DFT results

Crystal & Symmetry & Case & Functional & Remark & Result \\
\hline
La5Sb4Te & Immm & - & DFT (r2SCAN) & - & G-modulus 32 GPa; Young's modulus 82 GPa \\
HfZrPt & Fmmm & - & DFT (r2SCAN) & - & density of states at the Fermi energy 0.83 per eV per atom \\
Rb$_{2}$GeS$_{3}$ & C2/m & vacancy on the Rb sublattice (V$_{\mathrm{Rb}}$), site 4i at 0.08 0 0.36, in the growth that favours it most & r²SCAN+rVV10 with HSE06 band edges & further charges may be stable & charge-state 0 formation energy (E$_{F}$ at the VB maximum) 1.29 eV; charge-state -1 formation energy (E$_{F}$ at the VB maximum) 2.40 eV \\
Sr$_{5}$SnSe$_{6}$ & C2/m & holes & r²SCAN+SOC & - & Seebeck coefficient S at T = 300 K and doping concentration 1e+18 cm⁻³ 688 μV/K; Seebeck coefficient S at T = 300 K and doping concentration 1e+19 cm⁻³ 490 μV/K; Seebeck coefficient S at T = 300 K and doping concentration 1e+20 cm⁻³ 295 μV/K; Seebeck coefficient S at T = 300 K and doping concentration 1e+21 cm⁻³ 110 μV/K \\
Li$_{3}$LaAs$_{2}$ & P6$_{3}$mc & - & r²SCANh & - & V/N 21 Å^3/atom \\
MnIrGe & P$\bar{6}$2m & - & DFT (r2SCAN) & - & density of states at the Fermi level with spin-orbit coupling 0.27 per eV per atom \\
Y$_{3}$CuGeSe$_{7}$ & P6$_{3}$ & Al-on-Ge substitution (Al$_{\mathrm{Ge}}$) & r²SCAN with HSE06 band edges & - & E(-1/0) - E$_{VBM}$ 0.04 eV; E$_{CBM}$ - E(-1/0) 2.02 eV \\
Sr$_{2}$Zn$_{5}$In & Cmcm & - & DFT (r2SCAN) & - & L* 84; a* (CIELAB colour) -1; color parameter b* 10; chroma in the CIE L*a*b* colour space 11 \\
Ti5Co & P63/mmc & - & DFT (r2SCAN) & - & free-carrier plasma frequency 2.45 eV; r.m.s. Fermi speed 1.82 ×10⁵ m/s; product of resistivity and mean free path 16.4 ×10⁻¹⁶ Ω m²; ω$_{p}$,min 2.33 eV; maximum plasma frequency 2.50 eV; resistivity–mean free path product along the best axis 15.8 ×10⁻¹⁶ Ω m² \\
LaCu$_{4}$Ga & Cmmm & - & DFT (r2SCAN) & - & G-modulus 42.1 GPa; Young's modulus 112 GPa; negative ratio of transverse to axial strain 0.32; mass per unit volume 7.95 g/cm³; bulk modulus B 106 GPa; A^U 0.21 \\
La5Ag4Al & P4/mmm & - & GAM & - & average DOS within approximately ±0.2 eV of the Fermi level 1.258 states/eV per atom \\
Rb$_{2}$Pd$_{2}$NpSe$_{4}$ & C2/m & - & r²SCAN+rVV10 & - & V$_{zz}$ at the Rb nucleus -3.19 ×10²¹ V/m²; asymmetry parameter of the electric field gradient at Rb 0.43; magnitude of the Rb quadrupole coupling constant 10.3 MHz; highest zero-field quadrupole resonance frequency of the Rb nuclei 5.30 MHz \\
BaRh$_{2}$Zn & R3m & (11$\bar{2}$0) face, 10.9 Å film & MS-B86bl & - & E$_{vac}$ − E$_{F}$ 3.0 eV \\
BiCoO(PO$_{4}$) & P2$_{1}$/c & at 600 K & r²SCAN+U & - & phonon frequency at 50% of cumulative κ$_{lat}$ (grain size 100 nm) 48 cm-1; phonon frequency at 90% of cumulative κ$_{lat}$ (grain size 100 nm) 379 cm-1 \\
film of CeO$_{2}$(110) on Si(110), fit 2 & - & - & r²SCAN+rVV10 & - & interfacial work of separation 2.27 J/m²; closest atomic contact across the interface 1.66 Å; interface dipole (ID) -1.83 eV \\
film of Ti$_{2}$GaN(0001) on Cu(111), fit 3 & - & - & r²SCAN+rVV10 & - & interfacial work of separation 4.31 J/m²; closest atomic contact across the interface 2.42 Å; V$_{CPD}$ -0.0451 eV \\